- CdGeN2 in I-42d: DFT (r2SCAN) (remark: signs depend on the cell's orientation) r41^el -0.21 pm/V, r63^el -0.20 pm/V
- LiScP₂O₇ in P2₁: DFT (r2SCAN) (remark: signs depend on the cell's orientation) r22^el 0.41 pm/V, r32^el 0.18 pm/V, r43^el 0.18 pm/V, r61^el -0.41 pm/V, r63^el -0.20 pm/V, r52^el -0.21 pm/V
- NaSnP in P63mc: r2SCAN and r2SCAN+rVV10 (remark: signs depend on the cell's orientation) r33^el 2.67 pm/V, r13^el -0.44 pm/V, r51^el -0.67 pm/V
- Ga₄SnO₇ in Pmn2₁: DFT (r2SCAN) (remark: signs depend on the cell's orientation) r42^el -0.36 pm/V, r51^el -0.47 pm/V, r13^el -0.44 pm/V, r23^el -0.35 pm/V, r33^el 0.65 pm/V
- NaI₃O₈ in P-4: DFT (r2SCAN) (remark: signs depend on the cell's orientation) r41^el -1.74 pm/V, r51^el -1.09 pm/V, r63^el -1.46 pm/V, r13^el -0.91 pm/V
- Mg2Mo3O8 in P63mc: r2SCAN and r2SCAN+U (remark: signs depend on the cell's orientation) r51^el 1.22 pm/V, r13^el 0.69 pm/V, r33^el -2.45 pm/V
- Sr3Al3Ge2SbO14 in P321: DFT (r2SCAN) (remark: signs depend on the cell's orientation) r11^el 0.49 pm/V, r41^el 0.00 pm/V
- ordered Ge₀.₇₅Si₀.₂₅O₂ in P3₂21: DFT (r2SCAN) (remark: signs depend on the cell's orientation) r11^el 0.66 pm/V, r41^el 0.00 pm/V
- chalcopyrite BeSiAs₂: DFT (r2SCAN) (remark: signs depend on the cell's orientation) r63^el -1.18 pm/V, r41^el -1.17 pm/V
- CdGaAsS in R3m: DFT (r2SCAN) (remark: signs depend on the cell's orientation) r33^el 3.44 pm/V, r22^el -2.50 pm/V, r51^el -1.51 pm/V, r13^el -1.35 pm/V